BeZn<sub>3</sub>S<sub>4</sub> (No. 121), Zn<sub>i</sub> defect by r²SCAN with HSE06 band edges (remark: further charges may be stable) → number of unpaired spins in charge state +2 0.00, number of unpaired spins in charge state +1 1, number of unpaired spins in charge state 0 0.00, number of unpaired spins in charge state -2 0.00
La2NBr2F (Ibam), O on F's site by r²SCAN with HSE06 band edges (remark: further charges may be stable) → number of unpaired spins in charge state 0 1, number of unpaired spins in charge state -1 0.00
ilmenite-type SnCaO<sub>3</sub>, Li<sub>Ca</sub> defect by r²SCAN with HSE06 band edges → number of unpaired spins in charge state +1 0.00, number of unpaired spins in charge state 0 1, number of unpaired spins in charge state -1 0.00
pyrochlore-type Zr<sub>2</sub>La<sub>2</sub>O<sub>7</sub>, Co<sub>Zr</sub> defect by r²SCAN with HSE06 band edges (remark: further charges may be stable) → number of unpaired spins in charge state +3 4, number of unpaired spins in charge state +2 3, number of unpaired spins in charge state +1 2, number of unpaired spins in charge state 0 1, number of unpaired spins in charge state -1 4, number of unpaired spins in charge state -2 3
MgGa2GeN4 (I-42m), Ce on Mg's site by r²SCAN with HSE06 band edges (remark: further charges may be stable) → number of unpaired spins in charge state +2 0.00, number of unpaired spins in charge state +1 1
Nb<sub>3</sub>CuO<sub>8</sub> (No. 14), Fe<sub>Nb</sub> defect, Wyckoff position 4e at (0.25, 0.75, 0.42) by r²SCAN with HSE06 band edges (remark: further charges may be stable) → number of unpaired spins in charge state -2 5, number of unpaired spins in charge state -3 4
Zn8Se7S (F-43m), Zn vacancy, site 16e at 0.62 0.62 0.62 by r²SCAN with HSE06 band edges → number of unpaired spins in charge state +2 0.00, number of unpaired spins in charge state -1 1, number of unpaired spins in charge state -2 0.00
BeCd<sub>4</sub>S<sub>5</sub> (No. 82), V<sub>Cd</sub> defect by r²SCAN with HSE06 band edges (remark: further charges may be stable) → number of unpaired spins in charge state +4 0.00, number of unpaired spins in charge state +2 0.00, number of unpaired spins in charge state 0 0.00, number of unpaired spins in charge state -1 1, number of unpaired spins in charge state -2 0.00
Pt<sub>3</sub>Mg<sub>2</sub>O<sub>8</sub> (No. 12), Li<sub>Mg</sub> defect by r²SCAN with HSE06 band edges (remark: further charges may be stable) → number of unpaired spins in charge state 0 1, number of unpaired spins in charge state -1 0.00
Cu2GeS3 (Imm2), Ge vacancy by r²SCAN with HSE06 band edges (remark: further charges may be stable) → number of unpaired spins in charge state 0 0.00, number of unpaired spins in charge state -1 3, number of unpaired spins in charge state -2 2
Sn<sub>2</sub>MgO<sub>5</sub> (No. 63), Cl<sub>O</sub> defect, 8f site at (0, 0.05, 0.12) by r²SCAN with HSE06 band edges (remark: further charges may be stable) → number of unpaired spins in charge state +1 0.00, number of unpaired spins in charge state 0 1
CaSn2F6 (P-1), O on F's site, site 2i at 0.41 0.94 0.11 by r²SCAN+rVV10 with HSE06 band edges → number of unpaired spins in charge state +3 0.00, number of unpaired spins in charge state +2 1, number of unpaired spins in charge state +1 0.00, number of unpaired spins in charge state -1 0.00
orthorhombic Ta<sub>2</sub>Bi<sub>2</sub>CaO<sub>9</sub>, N<sub>O</sub> defect, Wyckoff site 8b, x = 0.09, y = 0.45, z = 0.15 by r²SCAN with HSE06 band edges → number of unpaired spins in charge state +2 1, number of unpaired spins in charge state +1 0.00, number of unpaired spins in charge state -1 0.00
GaSr<sub>3</sub>N<sub>3</sub> (No. 176), Li<sub>Sr</sub> defect by r²SCAN with HSE06 band edges → number of unpaired spins in charge state 0 1, number of unpaired spins in charge state -1 0.00
Mg<sub>5</sub>B<sub>3</sub>O<sub>9</sub>F (No. 62), Al<sub>Mg</sub> defect, 4c (0.08, 0.25, 0.0) by r²SCAN with HSE06 band edges → number of unpaired spins in charge state +1 0.00, number of unpaired spins in charge state 0 1, number of unpaired spins in charge state -1 0.00
MgCN<sub>2</sub> (No. 194), V<sub>N</sub> defect by r²SCAN with HSE06 band edges → number of unpaired spins in charge state +1 0.00, number of unpaired spins in charge state 0 1, number of unpaired spins in charge state -1 0.00, number of unpaired spins in charge state -2 1
scheelite-type VYO<sub>4</sub>, H<sub>i</sub> defect by r²SCAN with HSE06 band edges → number of unpaired spins in charge state +1 0.00, number of unpaired spins in charge state 0 1
AgCd2AlTe4 (I-42m), Mg on Al's site by r²SCAN+rVV10 with HSE06 band edges → number of unpaired spins in charge state 0 1, number of unpaired spins in charge state -1 0.00
TaGaSrO<sub>5</sub> (No. 15), N<sub>O</sub> defect, 8f site at (0.1, 0.2, 0.6) by r²SCAN with HSE06 band edges → number of unpaired spins in charge state +3 0.00, number of unpaired spins in charge state +2 1, number of unpaired spins in charge state +1 0.00, number of unpaired spins in charge state 0 1, number of unpaired spins in charge state -1 0.00
InBiSe<sub>3</sub> (No. 160), Sn<sub>In</sub> defect by r²SCAN+rVV10 with HSE06 band edges → number of unpaired spins in charge state +1 0.00, number of unpaired spins in charge state 0 1, number of unpaired spins in charge state -1 0.00
TaInSr<sub>2</sub>O<sub>6</sub> (No. 87), Mg<sub>In</sub> defect by r²SCAN with HSE06 band edges (remark: further charges may be stable; The perfect crystal gains by a distortion that a defect or a carrier set off in another calculation, so it is probably unstable at 0 K, and these numbers are for the undistorted form) → number of unpaired spins in charge state +1 0.00, number of unpaired spins in charge state 0 1, number of unpaired spins in charge state -1 0.00
Al<sub>4</sub>BaO<sub>7</sub> (No. 62), C<sub>O</sub> defect, Wyckoff 8d, x = 0.19, y = 0.53, z = 0.15 by r²SCAN with HSE06 band edges → number of unpaired spins in charge state +4 0.00, number of unpaired spins in charge state 0 0.00, number of unpaired spins in charge state -1 1, number of unpaired spins in charge state -2 0.00
CuTiPSe5 (P-1), Ti on Cu's site, site 2i at 0.04 0.35 0.37 by r²SCAN+rVV10 with HSE06 band edges (remark: further charges may be stable) → number of unpaired spins in charge state +2 1, number of unpaired spins in charge state +1 2
orthorhombic LaYO3 (Pnma), F on O's site, site 8d at 0.19 0.57 0.69 by r²SCAN with HSE06 band edges (remark: further charges may be stable) → number of unpaired spins in charge state +1 0.00, number of unpaired spins in charge state 0 1, number of unpaired spins in charge state -1 0.00
ZrO2 (P42/nmc), C on O's site by r²SCAN with HSE06 band edges → number of unpaired spins in charge state +4 0.00, number of unpaired spins in charge state +2 0.00, number of unpaired spins in charge state +1 1, number of unpaired spins in charge state 0 0.00, number of unpaired spins in charge state -2 0.00
SiB3 (Imma), P on Si's site, site 8i at 0.23 0.25 0.56 by r²SCAN with HSE06 band edges (remark: further charges may be stable) → number of unpaired spins in charge state +1 0.00, number of unpaired spins in charge state 0 1
zinc-blende GaAs, Zn<sub>i</sub> defect by r²SCAN with HSE06 band edges → number of unpaired spins in charge state +2 0.00, number of unpaired spins in charge state +1 1, number of unpaired spins in charge state 0 0.00
SrLaMgTaO6 (Pc), N on O's site, site 2a at 0.5 0.03 0.71 by r²SCAN with HSE06 band edges (remark: further charges may be stable) → number of unpaired spins in charge state +3 0.00, number of unpaired spins in charge state +2 1, number of unpaired spins in charge state 0 1, number of unpaired spins in charge state -1 0.00
bixbyite In<sub>2</sub>O<sub>3</sub>, vanadium-on-In substitution, Wyckoff 24d, x = 0.28, y = 0, z = 0.25 by r²SCAN with HSE06 band edges (remark: further charges may be stable) → number of unpaired spins in charge state +2 0.00, number of unpaired spins in charge state +1 1
Ga<sub>2</sub>SiS (No. 122), Mn<sub>Ga</sub> defect by r²SCAN with HSE06 band edges (remark: further charges may be stable) → number of unpaired spins in charge state 0 4, number of unpaired spins in charge state -1 5
K2NiF4-type Ca<sub>2</sub>SiO<sub>4</sub> (No. 139), V<sub>Si</sub> defect by r²SCAN with HSE06 band edges → number of unpaired spins in charge state +2 0.00, number of unpaired spins in charge state 0 0.00, number of unpaired spins in charge state -3 1, number of unpaired spins in charge state -4 0.00
In2Ti2O7 (C2/m), interstitial O by r²SCAN with HSE06 band edges (remark: further charges may be stable) → number of unpaired spins in charge state +2 0.00, number of unpaired spins in charge state +1 1, number of unpaired spins in charge state 0 0.00, number of unpaired spins in charge state -2 0.00